Hf2N2Se [Immm, no. 71]; DFT-r2SCAN; conventional cell volume 174.8 Å³; number of atoms in the cell 10
FrLi3S2 (francium lithium sulfide) [P-3m1, no. 164]; DFT-PBEsol; volume of the unit cell (6 atoms) 193.1 Å³; volume per atom 32.19 Å³